Computed values

Calculations on cubic Li3In (Fm-3m, #225) with SevenNet-0 (machine-learned potential) yield a conventional cell volume of 294.2 Å³, a number of atoms in the cell of 16 and a volume per atom of 18.39 Å³.

Calculations on hexagonal KZnP (P63/mmc, #194) with GGA-PBE yield a conventional cell volume (Z = 2) of 149.6 Å³.

Calculations on CsK2NaAu2As2 (Pm) with SevenNet-l3i5 (machine-learned potential) (remark: doubtful: it relaxed to a cell whose proportions differ from the given one's by over 8%) yield a conventional cell volume of 252.6 Å³ and a number of formula units Z of 1.

With PET-MAD-S 1.6 (machine-learned potential), we obtain for rhombohedral Cd3Mg5Te8 (R3m, #160) a conventional cell volume (hexagonal axes, 48 atoms) of 1645 Å³.

With vdW-DF3-opt2, we obtain for orthorhombic Nb4Pd (Fmmm, #69) a conventional cell volume (Z = 4) of 341.9 Å³.

With GFN1-xTB (tight binding), we obtain for trigonal GaAlAs2 (P3m1, #156) a conventional cell volume of 91.25 Å³ and a number of atoms in the cell of 4.

Calculations on B2 TiCo (Pm-3m, #221) with GGA-PBE yield a conventional cell volume (Z = 1) of 26.60 Å³ and a volume per atom of 13.30 Å³.

With r²SCAN, we obtain for orthorhombic SrCaGe2O6 (Pmn21, #31) a conventional cell volume of 215.2 Å³, a number of formula units Z of 2 and a volume per atom of 10.76 Å³.

Calculations on triclinic C16H10ZnN4O2 (P-1, #2) with r²SCAN+D3(BJ) yield a conventional cell volume of 320.5 Å³, a number of atoms in the cell of 33 and a volume per atom of 9.713 Å³.

With GGA-PBEsol, we obtain for Ta2NbC3 (P-62m) a conventional cell volume of 71.39 Å³ and a number of atoms in the cell of 6.

Calculations on orthorhombic La3LuSe6 (Pnnm, #58) with HSEsol yield a conventional cell volume of 1058 Å³ and a number of formula units Z of 4.

Calculations on cubic MgHfRuPt (F-43m, #216) with GGA-PBEsol yield a conventional cell volume (16 atoms) of 255.1 Å³ and a volume per atom of 15.94 Å³.

Calculations on tetragonal YTaGe (P4/nmm, #129) with PET-OMat-S (machine-learned potential) yield a conventional cell volume (6 atoms) of 127.2 Å³.

Calculations on hexagonal RbGaTe2 (P63/mmc, #194) with GGA-PBEsol yield a conventional cell volume (8 atoms) of 252.5 Å³ and a volume per atom of 31.56 Å³.

Calculations on monoclinic CTi2O6 (C2, #5) with GGA-PBEsol yield a conventional cell volume (18 atoms) of 241.6 Å³.

With r²SCAN, we obtain for RuPt3Al4 (P4/mmm) a conventional cell volume (Z = 1) of 112.2 Å³.

With N12, we obtain for tetragonal SrAlSi (P4/nmm, #129) a conventional cell volume of 134.6 Å³ and a number of formula units Z of 2.

Calculations on rhombohedral Co2In2SnSb (R3m, #160) with r²SCAN+rVV10 yield a conventional cell volume (hexagonal axes) of 343.2 Å³, a number of atoms in the cell of 18 and a volume per atom of 19.07 Å³.

Calculations on tetragonal ThPd2Ge2 (I4/mmm, #139) with r²SCAN yield a conventional cell volume (10 atoms) of 189.4 Å³.

With SevenNet-l3i5 (machine-learned potential), we obtain for rhombohedral PbTi2NbO6 (R32, #155) a conventional cell volume (hexagonal axes) of 362.2 Å³, a number of formula units Z of 3 and a volume per atom of 12.07 Å³.

Calculations on Mg3N (P63/mmc) with GGA-PBE yield a conventional cell volume (8 atoms) of 139.9 Å³ and a volume per atom of 17.49 Å³.

Calculations on alpha-quartz beryllium fluoride (P3121, #152) with GGA-PBEsol yield a conventional cell volume of 102.1 Å³ and a number of formula units Z of 3.

Calculations on half-Heusler CoMnSb (F-43m, #216) with MACE-MPA-0 (machine-learned potential) yield a conventional cell volume (12 atoms) of 201.8 Å³.

Calculations on MgTaReZn (F-43m) with MACE-MPA-0 (machine-learned potential) yield a conventional cell volume of 253.1 Å³, a number of atoms in the cell of 16 and a volume per atom of 15.82 Å³.